First-principles data

Task: estimate the r2SCAN result for Ca4Sn5Ge2 (space group P2/m, #10).
Answer: energy above the convex hull 72 meV per atom, energy of cohesion 3.46 eV/atom, electronic density of states at the Fermi level N(EF) 0.36 per eV per atom, bare Sommerfeld coefficient 9.3 mJ/(mol K²), crystal density 4.99 g/cm^3 and formation energy with SOC -0.518 eV/atom